Calculated properties

cubic As$_{6}$Pt$_{9}$Te$_{2}$ (Fm$\bar{3}$m, no. 225) by r²SCAN+rVV10 => density 11.54 g/cm³, energy above competing phases 136 meV/atom, cohesive energy 4.89 eV/atom, states at Fermi level 0.27 per eV per atom
rhombohedral C$_{3}$Cd$_{4}$Ti$_{5}$ (R$\bar{3}$m, no. 166) by r2SCAN meta-GGA => density 6.66 g/cm³, energy above competing phases -19 meV/atom, cohesive energy 4.85 eV/atom, states at Fermi level 0.36 per eV per atom
amorphous indium-arsenic-antimony-selenium (17 at.% In, 6 at.% As, 16 at.% Sb and 61 at.% Se) by r²SCAN+rVV10 (remark: a learned potential made the glass) => density 5.223 g/cm³, Young's modulus 24.978 GPa, mean bond length 2.662 Å, formation energy -0.323 eV/atom
Nb4Ni5Sn5 (I-4) by r2SCAN meta-GGA => density 8.02 g/cm³, energy above competing phases -66 meV/atom, cohesive energy 4.96 eV/atom
CrNi (P4/mmm) by r2SCAN meta-GGA => density 8.534 g/cm³, mean distance to the nearest neighbour 2.404 Å, lattice constant a 2.404 Å, lattice constant c 3.728 Å, mean distance from the Cr site to its 12 nearest neighbours 2.483 Å
monoclinic N$_{5}$P$_{3}$ (P2$_{1}$/c, no. 14) by r2SCAN meta-GGA => density 3.09 g/cm³, energy above competing phases 26 meV/atom, cohesive energy 4.66 eV/atom; vs experiment: N5P3 (phase not stated): density = 2.77 g/cm³ (crystal or theoretical maximum density)
monoclinic B$_{3}$I$_{2}$N$_{3}$ (Pc, no. 7) by r²SCAN+rVV10 => density 4.01 g/cm³, cohesive energy 5.55 eV/atom
triclinic Al$_{2}$Fe$_{4}$GeSi (P1, no. 1) by r2SCAN meta-GGA => density 6.39 g/cm³, energy above competing phases 81 meV/atom, cohesive energy 4.44 eV/atom, states at Fermi level 0.43 per eV per atom
monoclinic MoO$_{5}$Zn$_{2}$ (C2/c, no. 15) by r2SCAN meta-GGA => density 4.32 g/cm³, energy above competing phases 77 meV/atom, cohesive energy 4.67 eV/atom
cubic AuCaSbSr (F$\bar{4}$3m, no. 216), uniaxial strain ∥ [100]: +1.5% by HSE06 hybrid DFT => density 6.413 g/cm³, mean distance to the nearest neighbour 3.315 Å, shortest distance from Sb to its first shell of neighbours 3.323 Å, longest distance from Sb to its first shell of neighbours 3.374 Å, mean transverse strain -0.409 %
monoclinic Be$_{4}$HgSe$_{5}$ (C2, no. 5) by r²SCAN+rVV10 => density 5.52 g/cm³, energy above competing phases 41 meV/atom, cohesive energy 3.74 eV/atom
hexagonal C$_{3}$Ti$_{2}$V (P6$_{3}$/mmc, no. 194) by DFT (PBEsol) => density 5.34 g/cm³, energy above competing phases 40 meV/atom, states at Fermi level 0.55 per eV per atom
amorphous tungsten-aluminum (78 at.% W and 22 at.% Al) by r2SCAN meta-GGA (remark: a learned potential made the glass; some cells are partly ordered) => density 15.5 g/cm³
Ca3Ta3VN8 (R-3m) by r2SCAN meta-GGA => density 7.39 g/cm³
amorphous Ba/Ti-doped ZrO$_{2}$ (17 cation % Ba and 7 cation % Ti) by r²SCAN+rVV10 (remark: a learned potential made the glass) => density 5.36 g/cm³
tetragonal HfInZn (P4/nmm, no. 129) by r2SCAN meta-GGA => density 9.512 g/cm³, mean distance to the nearest neighbour 2.919 Å, lattice constant a 3.187 Å, lattice constant c 12.33 Å, mean distance from the In site to its 14 nearest neighbours 3.359 Å
amorphous Fe57B19Ga12Zr12 by r2SCAN meta-GGA (remark: a learned potential made the glass) => density 7.184 g/cm³, formation energy -0.082 eV/atom
tetragonal Mo$_{4}$N$_{4}$V (I4/m, no. 87) by r2SCAN meta-GGA => density 8.729 g/cm³, mean distance to the nearest neighbour 2.096 Å, lattice constant a 6.661 Å, lattice constant c 4.209 Å, mean distance from the V site to its 4 nearest neighbours 2.078 Å
orthorhombic B$_{2}$HfTa (Amm2, no. 38) by r2SCAN meta-GGA => density 13.18 g/cm³, energy above competing phases 10 meV/atom, cohesive energy 7.51 eV/atom, states at Fermi level 0.30 per eV per atom
trigonal GeSr$_{6}$ (P$\bar{3}$m1, no. 164) by r2SCAN meta-GGA => density 2.70 g/cm³, cohesive energy 2.23 eV/atom, states at Fermi level 0.55 per eV per atom
hexagonal AlN$_{2}$Zr$_{3}$ (P6$_{3}$/mmc, no. 194) by r²SCAN+rVV10 => density 6.13 g/cm³, energy above competing phases 75 meV/atom, cohesive energy 6.68 eV/atom, states at Fermi level 0.47 per eV per atom
tetragonal BiCu$_{2}$O$_{4}$ (I4$_{1}$/a, no. 88) by r²SCAN+U+rVV10 => density 8.27 g/cm³, energy above competing phases 13 meV/atom
Cd3ZnBe2S6 (I-42d) by r²SCAN+rVV10 => density 4.27 g/cm³, energy above competing phases 27 meV/atom, cohesive energy 3.60 eV/atom
rhombohedral HfNb$_{3}$O$_{6}$ (R$\bar{3}$, no. 148) by r2SCAN meta-GGA => density 6.58 g/cm³, energy above competing phases -16 meV/atom, cohesive energy 7.16 eV/atom